First-principles data

[PBE+U] SnMn3P4O16 (space group Pm): unit cell volume = 304.1 Å³, number of formula units Z = 1
[PET-OMat-S (machine-learned potential)] A15 Ta3Si (space group Pm-3n): conventional cell volume (8 atoms) = 135.0 Å³, volume per atom = 16.88 Å³
[optB86b-vdW] Ni2ZrSi2 (space group I4/mmm): cell volume V (10 atoms) = 136.6 Å³, volume per atom = 13.66 Å³
[DFT-r2SCAN] Nb2CIn MAX phase: cell volume = 126.7 Å³, number of formula units Z = 2
[DFT-PBE] VPtGeSi (space group Pm): conventional cell volume = 123.1 Å³, number of formula units Z = 2
[SevenNet-l3i5 (machine-learned potential)] silver metaborate (AgBO2) (space group I-42d): unit cell volume = 152.8 Å³, number of formula units Z = 4
[DFT-r2SCAN] RbAu4Sn2 (space group I422): unit cell volume (14 atoms) = 398.0 Å³
[DFT-HSE06] AlCu3Ti (space group Cmcm): unit cell volume (20 atoms) = 264.4 Å³
[r2SCAN+D3(BJ)] Te2P2S (space group R-3m): unit cell volume (hexagonal axes, Z = 3) = 346.7 Å³
[SevenNet-l3i5 (machine-learned potential)] Mo3Ti3C4Si2 (space group P-3m1): volume of the unit cell = 144.7 Å³, number of atoms in the cell = 12, volume per atom = 12.06 Å³
[DFT-PBEsol] SnSc2N (space group Immm): volume of the unit cell (Z = 2) = 152.4 Å³
[DFT-PBEsol] Sn2Rh (space group Fddd): cell volume V = 945.6 Å³, number of atoms in the cell = 48
[MACE-MPA-0 (machine-learned potential)] Ga2AlInSb4 (space group Cm): volume of the unit cell = 501.0 Å³, number of formula units Z = 2
[revTPSS] Mo2WB2 (space group P4/mbm): cell volume (10 atoms) = 113.7 Å³
[PET-OMAD-S (machine-learned potential)] Hf3SiO8 (space group Immm): cell volume (Z = 2) = 268.2 Å³, volume per atom = 11.18 Å³
[DFT-PBE] Sc3AlO6 (space group R3): volume of the conventional unit cell (hexagonal axes, Z = 3) = 332.1 Å³, volume per atom = 11.07 Å³
[DFT-r2SCAN] Pt7CaSb2P2 (space group I4/mmm): cell volume V = 453.4 Å³, number of formula units Z = 2, volume per atom = 18.89 Å³
[GFN1-xTB (tight binding)] Ag2BrI (space group C2/m): unit cell volume = 649.4 Å³, number of formula units Z = 6
[r2SCAN+rVV10] HoTl2NaI6 (space group R3): unit-cell volume (hexagonal axes) = 1238 Å³, number of atoms in the cell = 30
[AM05] titanium(II) bromide (TiBr2) (space group P-3m1) (remark: it relaxed far from the starting structure): volume of the conventional unit cell = 106.6 Å³, number of formula units Z = 1
[DFT-HSE06] Ge5Si (space group P21/m): unit-cell volume (Z = 2) = 268.9 Å³
[r2SCAN+SOC] columbium (Nb) (space group Im-3m): cell volume V (2 atoms) = 36.00 Å³
[vdW-DF3-opt1] MgKPCl6 (space group P312): unit cell volume (Z = 1) = 234.4 Å³, volume per atom = 26.05 Å³
[DFT-HSE06] Mg3Se2O8F2 (space group P21/c): cell volume V (Z = 2) = 388.8 Å³, volume per atom = 12.96 Å³